Simulation summary

HSE run on baddeleyite (zirconia), complex of a F interstitial defect and N incorporated on the O sublattice (F(i)–N(O)) (remark: N_O–F_i can rearrange into a lower defect; F_i can rearrange into a lower defect) finished: Eb ((N(O)–F(i)) (q = -2) formed from N(O) (q = -1) + F(i) (q = -1), positive if bound) = -0.10 eV
PBE0 run on HfO2 (Pca21), Ta on Hf's site next to Y on Hf's site finished: Eb ((Ta(Hf)–Y(Hf)) (q = +1) formed from Ta(Hf) (q = +1) + Y(Hf) (q = 0), positive if bound) = 0.13 eV, Eb ((Ta(Hf)–Y(Hf)) (q = 0) formed from Ta(Hf) (q = +1) + Y(Hf) (q = -1), positive if bound) = 0.28 eV, Eb ((Ta(Hf)–Y(Hf)) (q = -1) formed from Ta(Hf) (q = 0) + Y(Hf) (q = -1), positive if bound) = 0.13 eV
HSE run on α-quartz silica, complex of N incorporated on the O sublattice and B incorporated on the Si sublattice (NO–BSi) (remark: B_Si–N_O(+3) may not be converged; the host may rearrange around B_Si–N_O(+3)) finished: Eb ((B(Si)–N(O)) (q = +3) formed from B(Si) (q = +1) + N(O) (q = +1) + h⁺, positive if bound) = 2.90 eV